compound; theory; remark; E(α = 1 μm⁻¹) [eV]
double perovskite NiMnIn2O6; r2SCAN+rVV10 with independent particles and HSE06's gap, where absorption reaches 1 per μm; by direct transitions alone, 0.12 eV above the indirect gap; 3.27